| Formula | Symmetry | System | Method | Remark | Result |
|---|---|---|---|---|---|
| γ-dysprosium trihydride | - | - | HSE06 | 4f levels left out | calculated minimum direct band gap 0.22 eV |
| monoclinic MgGa<sub>2</sub>TeO<sub>6</sub> | C2/c | (100)-oriented surface, terminated by Ga over O, from the bulk band edges | r2SCAN | - | surface electron affinity χ 2.7 eV |
| tetragonal Sr-Mg-Pd-Bi compound Sr<sub>2</sub>MgPd<sub>4</sub>Bi<sub>3</sub> | P-4m2 | - | r²SCAN+rVV10 | - | interband part of Im ε(ω) at a photon energy of 0.5 eV 68; interband part of Im ε(ω) at a photon energy of 0.75 eV 35; interband part of Im ε(ω) at a photon energy of 1 eV 21; interband part of Im ε(ω) at a photon energy of 1.25 eV 21; interband part of Im ε(ω) at a photon energy of 1.5 eV 17; interband part of Im ε(ω) at a photon energy of 2 eV 10 |
| monoclinic Ca<sub>3</sub>Gd<sub>2</sub>Sb<sub>3</sub>O<sub>14</sub> | C2/m | - | r2SCAN | - | DOS at E<sub>F</sub> with SOC 0.32 per eV per atom |
| L12 Pt<sub>3</sub>In | - | - | LDA | - | frequency of the lowest Γ-point optical mode (negative values denote imaginary frequencies) 106.7 cm⁻¹ |
| rhombohedral TlSbTe<sub>2</sub> (0001) on cubic GaAs (111)B | - | - | r²SCAN+rVV10 | - | work of interfacial separation 0.500 J/m^2; shortest nearest-neighbour distance across the interface 2.72 Å; interfacial dipole shift -1.23 eV |
| tetragonal silver magnesium indium selenide AgMg<sub>2</sub>InSe<sub>4</sub> | I-42m | nitrogen substituting for selenium | r²SCAN+rVV10 with HSE06 band edges | further charges may be stable | acceptor ionization energy (0/-) 0.65 eV; (0/-) acceptor level below the conduction band 1.57 eV |
| orthorhombic InI (010) with a cubic GaP (100) overlayer | - | - | r²SCAN+rVV10 with HSE06 band edges | - | barrier height for holes going from the film to the substrate 0.47 eV; barrier height for electrons going from the substrate to the film 1.26 eV |